| Crystal | Space group | Method | Result |
|---|---|---|---|
| Cs2PbBrI3 | Immm | r²SCAN | unit-cell volume (Z = 2) 723.3 Å³ |
| Zr2MoN3 | P-3m1 | GGA-PBEsol | unit-cell volume 66.66 Å³; number of atoms in the cell 6; volume per atom 11.11 Å³ |